| crystal | symmetry | system | method | result |
|---|---|---|---|---|
| ScNi2IrB (scandium nickel iridium boride) | P4/mmm, no. 123 | - | DFT (r2SCAN) | intensity reflection coefficient at 450 nm 47 %; intensity reflection coefficient at 550 nm 51 %; intensity reflection coefficient at 633 nm 53 %; intensity reflection coefficient at 650 nm 52 % |
| C5H4N2O5Sr | P21/c | - | r²SCAN+rVV10 shifted to the HSE06 gap | long-wavelength limit of the optical refractive index n_∞ 1.77; electronic dielectric constant 3.12; 589 nm refractive index 1.80; optical anisotropy Δn in the long-wavelength limit 0.271; birefringence at 589 nm 0.303; Abbe value 29 |
| Ba4Fe3O10 (barium iron oxide) | I4/mmm, no. 139 | - | r²SCAN+U | degree of spin polarization of the current 100 % |
| Ba3CoO6 (barium cobalt oxide) | C2/m, no. 12 | on the lattice of Ba3IrO6 | HSE12s | net spin moment 0.30 μB per atom |